tetragonal In4Ag3Ba2Ge (No. 115); r2SCAN; bare plasma frequency ωpl 4.09 eV; RMS Fermi velocity 5.60 ×10⁵ m/s; ρλ 17.4 ×10⁻¹⁶ Ω m²; lowest plasma frequency ωp 2.61 eV; maximum Drude plasma frequency 4.65 eV; ρλ product along the best axis 13.7 ×10⁻¹⁶ Ω m²
tetragonal Ga5Co4Fe (No. 123); PBEsol+DMFT at 600 K with a fixed double counting, paramagnetic; DMFT gap in the paramagnetic phase 0.0 eV; DMFT quasiparticle mass enhancement m*/mb 2.41; linear specific-heat coefficient γ (DMFT, per f.u.) 42.8 mJ/(mol K²); maximum root-mean-square z component of the instantaneous local moment in DMFT 2.09 μB; long-time μ_loc (DMFT) 1.41 μB
TlHClF (Ima2); HSE06+D3; magnetic moment per atom 0.0 Bohr magnetons per atom
monoclinic Zn3Mg3S5Se (No. 8), neutral Zn-site vacancy (site 1 of 2), 36-atom cell, chemical potentials of the pure elements; PBEsol; E_form 4.2 eV
Sc2Fe2Ga (Immm); r2SCAN; principal EFG component Vzz at the Ga site 12.3 ×10²¹ V/m²; electric field gradient asymmetry η at the gallium nucleus 0.36; Ga quadrupolar coupling constant CQ (absolute value) 50.7 MHz; highest NQR transition frequency for Ga 25.9 MHz
monoclinic Sn2Si3Ge2C (No. 6); PET-OMat-S (machine-learned potential); E_f 0.3 eV atom⁻¹
rhombohedral CoGeF6 (No. 148), at a temperature of 300 K; r2SCAN+U; phonon thermal conductivity (κph) 6.4 W/mK; κ_lat without phonon-isotope scattering 6.4 W/mK; lattice contribution to the thermal conductivity with 100 nm grains 4.8 W/mK; lattice thermal diffusivity αL 2.3 mm²/s; CV 2.80 MJ/(m³ K); heat-capacity-weighted phonon–phonon linewidth in per cent of frequency 2.5
tetragonal Pb2Rb3Br2Cl5 (No. 139); r2SCAN+rVV10; hole eff. mass (ab plane) 0.27 m_0
tetragonal Os2BaRb2O7 (No. 139); r2SCAN; Ba quadrupolar coupling constant CQ (absolute value) 13.2 MHz; highest NQR transition frequency for Ba 6.58 MHz
tetragonal Cd2GeSe4 (No. 82); HSE06; lowest zone-center optical phonon frequency (negative if imaginary) 55.28 cm⁻¹
orthorhombic Nd2Li2Si3 (No. 63); r2SCAN; bare plasma frequency ωpl 1.81 eV; RMS Fermi velocity 4.32 ×10⁵ m/s; ρλ 70.6 ×10⁻¹⁶ Ω m²; lowest plasma frequency ωp 1.42 eV; maximum Drude plasma frequency 2.01 eV; ρλ product along the best axis 55.7 ×10⁻¹⁶ Ω m²
GaAl4PSb4 (R3m), +2% biaxial strain in the (0001) plane; r2SCAN; lowest zone-center optical phonon frequency (negative if imaginary) 39.79 cm⁻¹